{"compound": "AgAsSeO6", "space_group": "P312, #149", "method": "r²SCAN", "mean net atomic charge of Ag from Bader analysis [e]": 0.82, "mean net atomic charge of As from Bader analysis [e]": 2.84, "mean net atomic charge of Se from Bader analysis [e]": 2.84, "mean net atomic charge of O from Bader analysis [e]": -1.08}
{"compound": "CoNi", "space_group": "C2/m, #12", "method": "r²SCAN", "crystallographic density Dx [g/cm³]": 9.20}
{"compound": "Fr2Mg2Te3", "space_group": "C2/m, #12", "method": "r²SCAN+rVV10", "mean net atomic charge of Fr from Bader analysis [e]": 0.77, "mean net atomic charge of Mg from Bader analysis [e]": 1.61, "mean net atomic charge of Te from Bader analysis [e]": -1.58}
{"compound": "KNaMnH6", "space_group": "F-43m, #216", "method": "PBEsol+SOC", "maximum spin magnetic moment on a single atom [μB]": 3.038, "maximum magnitude of the site-projected orbital moment [μB]": 0.002}
{"compound": "Cu5AgAu2", "space_group": "Pbam, #55", "method": "r²SCAN", "colour parameter L*": 84, "a* coordinate in CIELAB color space": 1, "b* value": 11, "CIELAB chroma": 11}
{"compound": "La6CrO12", "space_group": "R-3, #148", "method": "r²SCAN + SOC", "remark": "The undoped crystal's own electrons and holes change the coefficient by 10 μV/K or more up to 10¹⁹ per cm³ at 900 K, and the second set's often at heavier doping and lower temperature too. Those values hang on the gap, and on giving electrons and holes the same relaxation time. r2SCAN usually makes a gap too narrow. HSE06 gives these bands a gap of 2.03 eV; The holes are so heavy that they may hop rather than move in bands, which the calculation assumes", "number density of carriers of each sign without doping at 600 K [per cm³]": 5.9e+16, "number density of carriers of each sign without doping at 900 K [per cm³]": 3.9e+18}
{"compound": "Ba6SrPt", "space_group": "C2/m, #12", "method": "r²SCAN", "Vzz at the Sr nucleus [×10²¹ V/m²]": -1.58, "EFG asymmetry parameter η at the Sr site": 0.75, "magnitude of the Sr quadrupole coupling constant [MHz]": 11.7, "position of the highest-frequency peak in the strontium NQR spectrum [MHz]": 1.85}
{"compound": "NiCoAsO6", "space_group": "P-31c, #163", "method": "r²SCAN+U", "remark": "has imaginary modes; without LO-TO splitting", "maximum zone-center phonon frequency (no LO-TO splitting) [cm⁻¹]": 709}
{"compound": "Ag2GeO3", "space_group": "Cmc21", "method": "HSE06 + SOC", "a-axis Seebeck coefficient αa (undoped, T = 600 K) [μV K⁻¹]": -482, "a-axis Seebeck coefficient αa (undoped, T = 900 K) [μV K⁻¹]": -359, "intrinsic Seebeck coefficient along the b axis at 600 K [μV K⁻¹]": -928, "intrinsic Seebeck coefficient along the b axis at 900 K [μV K⁻¹]": -642, "Seebeck tensor component Scc at 600 K without doping [μV K⁻¹]": -879, "Seebeck tensor component Scc at 900 K without doping [μV K⁻¹]": -592}
{"compound": "Pd2ZrAl", "space_group": "P63/mmc, #194", "method": "r²SCAN", "wavelength of the reflectance dip [nm]": 700, "reflectance R(λ_dip) [%]": 31}
{"compound": "CaMgIrSn", "space_group": "Cmc21", "method": "r²SCAN", "rigidity modulus [GPa]": 35.4, "tensile modulus [GPa]": 90.6, "Poisson's ratio ν": 0.28, "crystallographic density Dx [g/cm³]": 7.13, "K [GPa]": 67.8, "universal anisotropy index (5G_V/GR + KV/KR − 6)": 0.59}
{"compound": "GdAg2Si2", "space_group": "I4/mmm, #139", "method": "PBEsol+SOC", "mean density of states in a window of roughly ±0.4 eV centred on EF [states/eV per atom]": 0.574, "maximum spin magnetic moment on a single atom [μB]": 6.727, "maximum magnitude of the site-projected orbital moment [μB]": 0.087}
{"compound": "Bi3B5O12", "space_group": "Pnma", "system": "Bi vacancy, site 4c at 0.04 0.25 0.19", "method": "r²SCAN+rVV10 with HSE06 band edges", "ZPL energy for electron capture by the -2 charge state [eV]": 3.42, "relaxation energy for electron capture in charge state -2 [eV]": 1.37, "average phonon energy for electron capture in charge state -2 [meV]": 73, "HR factor S, lower limit (e⁻ capture, charge state -2)": 18.8, "classical nonradiative multiphonon (NMP) barrier for electron capture in charge state -2 [eV]": 0.77, "PL band maximum ħω_max for radiative capture of a CBM electron in charge state -2 [eV]": 2.05}
{"compound": "Ca2Ta2O7", "space_group": "Fd-3m", "system": "-0.8% uniaxial strain along [111]", "method": "GGA-PBEsol", "CBM effective mass [mₑ]": 0.68}
{"compound": "Na2SrMg(PO4)2", "space_group": "P21/c, #14", "method": "r²SCAN", "density of states effective mass for electrons [mₑ]": 0.47, "effective density of states for electrons at room temperature [per cm³]": 8.2e+18, "energy separation to the next conduction band [eV]": 0.84, "hole effective mass [mₑ]": 11, "mh* (DOS) [mₑ]": 7.6, "valence band effective density of states Nv at room temperature [per cm³]": 5.3e+20}
{"compound": "(101) TmCu2Si2 surface", "space_group": "I4/mmm, #139", "method": "r²SCAN", "electron work function [eV]": 3.30}